First-principles data

K2NaLaP2 (Ibam) by HSE -> calculated smallest valence-to-conduction band separation at the same k-point 1.87 eV
NaEu(CO₃)₂ (R3̄) by the free ion's multiplets -> effective magnetic moment of the free f ion at 300 K 3.1 μ_B